Calculated properties

Crystal, Space group, Theory, Remark, Result
IrInF6, R-3m, PBEsol, doubtful, "unit cell volume (hexagonal axes, Z = 3) 471.1 Å³"
SrPtZnSi2, F222, HSE06, -, volume of the conventional unit cell 367.1 Å³; number of atoms in the cell 20
Y2ZnNi3, R-3m, PET-OMat-S (machine-learned potential), -, unit-cell volume (hexagonal axes) 291.1 Å³; number of formula units Z 3
BaSn3, Pm-3m, WC, -, cell volume 116.8 Å³; number of formula units Z 1; volume per atom 29.19 Å³
monoclinic InSe, C2/m, rVV10, -, unit-cell volume (8 atoms) 223.7 Å³; volume per atom 27.96 Å³
SrTiH4, R-3m, vdW-DF3-opt2, -, "conventional cell volume (hexagonal axes, Z = 3) 189.3 Å³; volume per atom 10.52 Å³"
V7Ge, Pm-3, PET-OMat-S (machine-learned potential), -, volume of the conventional unit cell 108.1 Å³; number of atoms in the cell 8; volume per atom 13.51 Å³
Nb4C2PS, P-6m2, r²SCAN, -, unit cell volume 109.9 Å³; number of atoms in the cell 8
Ba2FeSbO6, Fm-3m, r2SCAN+U, -, cell volume 533.6 Å³; number of atoms in the cell 40; volume per atom 13.34 Å³
rock-salt SnTe, Fm-3m, WC, -, cell volume 253.0 Å³; number of atoms in the cell 8
Li4SrP2, R-3m, HSE06, -, unit cell volume (hexagonal axes) 369.8 Å³; number of formula units Z 3
CaNi4O8, R-3m, SevenNet-l3i5 (machine-learned potential), -, "unit cell volume (hexagonal axes, Z = 3) 475.6 Å³"